First-principles data

RhInBr6 (C2, monoclinic) was studied in HSE06+D3, where its avg. NN distance at the In site (6 neighbors) equals 2.682 Å.